We ran r²SCAN on triclinic CaHf15O31 (space group P1) and found that its density of states effective mass for electrons is 3.3 mₑ, its effective conduction band density of states (300 K) is 1.5e+20 cm⁻³, its energy of the next conduction band above the lowest one is 0.87 eV, its mh is 3.2 mₑ, its density-of-states mass md* for holes is 3.5 mₑ and its NV (300 K) is 1.6e+20 cm⁻³.
We ran MACE-MPA-0 (machine-learned potential) on RhAg (space group Pm-3m) and found that its ΔEf is 0.4 eV/atom.
When rhombohedral Cu2RhSr (space group R-3m) is calculated with r²SCAN, the density of states at the Fermi energy is 0.50 per eV per atom.
When orthorhombic Br2I2K2Zn (space group Ama2) is calculated with r2SCAN+rVV10, the cell volume per atom is 36 Å^3/atom.
We ran r2SCAN + spin-orbit coupling on InSeS (space group P21/c) and found that its intrinsic electrical conductivity divided by the relaxation time at 900 K is 0.00055 ×10¹⁸ per Ω m s.
When bcc vanadium(110) on top of orthorhombic molybdenum diphosphide (010) is calculated with r2SCAN+rVV10, the W_sep is 3.86 J m-2, the shortest nearest-neighbor distance across the interface is 2.22 Å and the ΔΦ (film relative to the substrate) is 0.01 eV.
We ran r2SCAN+rVV10 on orthorhombic AlPo3Sc (space group Ama2) and found that its ΔEf is -0.7 eV/atom.
When cubic AlN2Ti7 (space group Fm-3m) is calculated with r²SCAN, the lattice parameter along the a axis is 8.275 Å, the volumetric mass density is 4.572 g cm⁻³ and the mean nearest-neighbour distance is 2.240 Å.